DFT results

## K0.5Na0.5TaO3–LaGaO3 heterointerface, (001) orientation, at the in-plane lattice constant of SrTiO3
a dielectric-dependent hybrid+SOC results
remark: this method failed a lab check: barrier for electrons
CBM of LaGaO3 relative to K0.5Na0.5TaO3: 1.88 eV

## Ge–InAlP (31.25% In) heterointerface, (110) orientation, at the in-plane lattice constant of Ge
HSE06+SOC results
remark: this method failed a lab check: barrier for electrons
CBM of In0.3125Al0.6875P relative to Ge: 0.0309 eV